r²SCAN gives PdIr2Ni (R-3m) an average on-site plus induced spin moment μs per Ni of 0.56 μB.

r²SCAN gives KNaAgF6 (C2) an average on-site plus induced spin moment μs per Ag of 1 μB.